AuCuF6 [#148] by GGA-PBEsol → volume of the conventional unit cell (hexagonal axes) 334.0 Å³, number of formula units Z 3, volume per atom 13.92 Å³
La2CuZnAl6 [P4mm] by WC → volume of the conventional unit cell (Z = 1) 194.8 Å³